Calculated properties

the Fe$_2$PtNi (10$\bar{1}$0) surface in No. 166 (6.8 Å thick film) was studied in HSE06 hybrid DFT, where its total magnetic moment per atom equals 1.9 μB per atom. Cr(110) on TiS$_2$(0001) was studied in r2SCAN+rVV10 with HSE06 band edges (remark: this method failed a lab check: a barrier's change between two metals on one substrate), where its Φ$_{Bn}$ equals 0.23 eV and its Φ$_{Bp}$ equals 0.38 eV.